{"formula": "triclinic C10H10OS", "sg": "P-1", "xc": "r2SCAN+rVV10", "volume of the conventional unit cell [Å³]": 429.4, "number of formula units Z": 2, "volume per atom [Å³]": 9.760}
{"formula": "rhombohedral TaMgI4", "sg": "R-3m", "xc": "HSE06+D3(BJ)", "volume of the conventional unit cell (hexagonal axes) [Å³]": 515.7, "number of formula units Z": 3, "volume per atom [Å³]": 28.65}
{"formula": "orthorhombic W3V5", "sg": "Cmmm", "xc": "r2SCAN", "volume of the conventional unit cell (Z = 2) [Å³]": 228.0}
{"formula": "MgLuZn", "sg": "P-62m", "xc": "PBEsol", "volume of the conventional unit cell (9 atoms) [Å³]": 187.0}
{"formula": "In5Ga3Te3Se5", "sg": "Cm", "xc": "LDA", "volume of the conventional unit cell (32 atoms) [Å³]": 919.8}
{"formula": "trigonal ScGa3In2N6", "sg": "P3m1", "xc": "PBEsol", "volume of the conventional unit cell (Z = 1) [Å³]": 158.5, "volume per atom [Å³]": 13.21}
{"formula": "MgCdY6Zn4", "sg": "P4/mmm", "xc": "MACE-MPA-0 (machine-learned potential)", "volume of the conventional unit cell (12 atoms) [Å³]": 291.0, "volume per atom [Å³]": 24.25}
{"formula": "monoclinic Y2GaScInN5", "sg": "Cm", "xc": "PBEsol", "volume of the conventional unit cell [Å³]": 304.0, "number of formula units Z": 2, "volume per atom [Å³]": 15.20}
{"formula": "Cs2TaBiS6", "sg": "Fm-3m", "xc": "RPBE", "volume of the conventional unit cell (40 atoms) [Å³]": 1194}
{"formula": "Rb2Al2As2O", "sg": "C2/m", "xc": "LAK", "volume of the conventional unit cell [Å³]": 344.1, "number of atoms in the cell": 14, "volume per atom [Å³]": 24.58}
{"formula": "monoclinic AlAgCsF6", "sg": "C2", "xc": "PBEsol", "volume of the conventional unit cell [Å³]": 330.7, "number of formula units Z": 2, "volume per atom [Å³]": 18.37}
{"formula": "Zr2CN", "sg": "R-3m", "xc": "PET-OMAD-S (machine-learned potential)", "volume of the conventional unit cell (hexagonal axes) [Å³]": 294.4, "number of formula units Z": 6}
{"formula": "rhombohedral Zn2BiCsCl8", "sg": "R-3", "xc": "r2SCAN+rVV10", "volume of the conventional unit cell (hexagonal axes) [Å³]": 986.8, "number of atoms in the cell": 36}
{"formula": "orthorhombic Zr3TaC2N2", "sg": "Cmmm", "xc": "r2SCAN+SOC", "volume of the conventional unit cell (16 atoms) [Å³]": 192.6}
{"formula": "Ca2YbRuO6", "sg": "P21/c", "xc": "r2SCAN", "volume of the conventional unit cell (Z = 2) [Å³]": 249.4}
{"formula": "rhombohedral Sn3SiGeC3", "sg": "R3m", "xc": "PET-OMat-S (machine-learned potential)", "volume of the conventional unit cell (hexagonal axes) [Å³]": 418.9, "number of atoms in the cell": 24}
{"formula": "cubic perovskite VKF3", "xc": "PBEsol", "remark": "not the ground state", "volume of the conventional unit cell (Z = 1) [Å³]": 69.79}
{"formula": "kesterite CdCu2GeSe4", "sg": "I-4", "xc": "PBEsol", "volume of the conventional unit cell (16 atoms) [Å³]": 363.2}
{"formula": "tetragonal Pt5Pd2Fe", "sg": "I4/mmm", "xc": "r2SCAN", "volume of the conventional unit cell [Å³]": 238.4, "number of formula units Z": 2}
{"formula": "monoclinic Au5Ta", "sg": "C2/m", "xc": "PET-OMAD-S (machine-learned potential)", "volume of the conventional unit cell (Z = 2) [Å³]": 204.6}
{"formula": "tetragonal PdIrRu4Ge2", "sg": "P-4m2", "xc": "HSE03", "volume of the conventional unit cell [Å³]": 109.8, "number of formula units Z": 1}
{"formula": "V4C2H", "sg": "P-3m1", "xc": "r2SCAN", "volume of the conventional unit cell [Å³]": 133.4, "number of atoms in the cell": 14}
{"formula": "InGa4Al2As7", "sg": "R3m", "xc": "r2SCAN", "volume of the conventional unit cell (hexagonal axes) [Å³]": 990.6, "number of atoms in the cell": 42}
{"formula": "cubic OsGe", "sg": "P2_13", "xc": "r2SCAN", "volume of the conventional unit cell (Z = 4) [Å³]": 117.9}
{"formula": "hexagonal WTaHf2C4", "sg": "P6_3/mmc", "xc": "PBEsol", "volume of the conventional unit cell [Å³]": 180.2, "number of formula units Z": 2}
{"formula": "SrMgPF", "sg": "P4/nmm", "xc": "r2SCAN+rVV10", "volume of the conventional unit cell [Å³]": 156.5, "number of atoms in the cell": 8, "volume per atom [Å³]": 19.57}
{"formula": "rhombohedral SnCdF6", "sg": "R-3", "xc": "LDA", "volume of the conventional unit cell (hexagonal axes, 24 atoms) [Å³]": 322.3}
{"formula": "monoclinic Zn5MgS2Se4", "sg": "Cm", "xc": "PBEsol", "volume of the conventional unit cell (Z = 2) [Å³]": 525.7}
{"formula": "tetragonal Sr3SiO5", "sg": "P4/ncc", "xc": "r2SCAN0", "volume of the conventional unit cell (Z = 4) [Å³]": 514.8}
{"formula": "Tl4PbTe3", "sg": "I4/mcm", "xc": "r2SCAN", "volume of the conventional unit cell [Å³]": 1068, "number of atoms in the cell": 32}
{"formula": "NaLuO2", "sg": "R-3m", "xc": "HSE06", "volume of the conventional unit cell (hexagonal axes) [Å³]": 158.6, "number of atoms in the cell": 12, "volume per atom [Å³]": 13.22}
{"formula": "monoclinic VTi2HfN4", "sg": "Cm", "xc": "MACE-MPA-0 (machine-learned potential)", "volume of the conventional unit cell [Å³]": 158.9, "number of formula units Z": 2, "volume per atom [Å³]": 9.931}